Simulation summary

MS-PBEl predicts that a neutral native Bi interstitial in trigonal Sc₆PtBi₂ in No. 157 (27-atom cell, from the pure elements) (remark: doubtful: it includes the strain energy of another functional's geometry) has a defect formation enthalpy ΔHf of 1.54 eV.
PET-MAD-S 1.6 (machine-learned potential) predicts that a neutral missing Ag atom in orthorhombic AgCu₇ in No. 65 (32-atom cell, Cu-rich) has a defect formation enthalpy ΔHf of 1.46 eV.
r²SCAN+rVV10 predicts that a neutral missing Sb atom in tetragonal Ga₄SnSb₂Te in No. 121 (Sb-rich) (remark: ends as Ga on Sb's site beside a vacancy of Ga) has a defect formation enthalpy ΔHf of 2.51 eV.
DFT (r2SCAN) gives a neutral missing Ti atom in cubic Ti₂MnFe in No. 225 (32-atom cell, from the pure elements) (remark: doubtful) a defect formation enthalpy ΔHf of 3.11 eV.
DFT (r2SCAN) predicts that a neutral missing Sc atom in monoclinic ScSeS in No. 14 (Sc-rich) has a defect formation enthalpy ΔHf of 6.01 eV.
DFT (r2SCAN) gives a neutral missing Er atom in monoclinic KErW₂O₈ (Er-rich) a defect formation enthalpy ΔHf of 15.28 eV.
DFT (r2SCAN) gives neutral F in an interstitial position in trigonal SrPtWO₆ in No. 149 (27-atom cell, from the pure elements) a defect formation enthalpy ΔHf of -0.85 eV.
DFT (LDA) gives a neutral missing Ge atom (site 6 of 6) in triclinic Ge₆SSe₄Te in No. 1 (24-atom cell, from the pure elements) (remark: doubtful: it includes the strain energy of another functional's geometry) a defect formation enthalpy ΔHf of 0.60 eV.
r²SCAN+rVV10 predicts that a neutral C vacancy in C12H8CdN8S2 in P-1 (site 2i at 0.46 0.51 0.35, C-rich) has a defect formation enthalpy ΔHf of 1.14 eV.
r²SCAN+rVV10 predicts that a neutral missing I atom in orthorhombic BaSn₂F₅I in No. 51 (36-atom cell, from the pure elements) has a defect formation enthalpy ΔHf of 3.61 eV.
AM05 gives a neutral missing Pd atom (6-fold site) in monoclinic Ca₂Pd₃Sb₂ in No. 12 (28-atom cell, from the pure elements) (remark: doubtful: it includes the strain energy of another functional's geometry) a defect formation enthalpy ΔHf of 1.30 eV.
DFT (r2SCAN) gives a neutral missing In atom (site 1 of 4) in monoclinic BaMg₄In₈ in No. 12 (26-atom cell, from the pure elements) a defect formation enthalpy ΔHf of 0.83 eV.
TM gives a neutral missing Au atom in hexagonal Y₂AuCuSi₂ in No. 187 (24-atom cell, from the pure elements) (remark: doubtful: it includes the strain energy of another functional's geometry) a defect formation enthalpy ΔHf of 1.80 eV.
hybrid DFT (HSE06) gives a neutral Ge-on-Si antisite defect (next to 2 Ge and 2 Si) in orthorhombic Si₂GeSn in No. 24 (32-atom cell, from the pure elements) (remark: doubtful: it includes the strain energy of another functional's geometry) a defect formation enthalpy ΔHf of -0.05 eV.
DFT-PBEsol gives a neutral In-on-Si antisite defect in monoclinic Cu₂In₂SiS₆ in No. 9 (44-atom cell, from the pure elements) a defect formation enthalpy ΔHf of 2.19 eV.
r²SCAN+rVV10 gives neutral Li in an interstitial position in orthorhombic Zr₃Ni₄Sb₂As₂ in No. 42 (33-atom cell, from the pure elements) a defect formation enthalpy ΔHf of -1.16 eV.